- ZrBi$_2$CaO$_6$ (P$\bar{6}$m2, No. 187): HSE06 unit-cell volume 156.6 Å³, number of atoms in the cell 10, volume per atom 15.66 Å³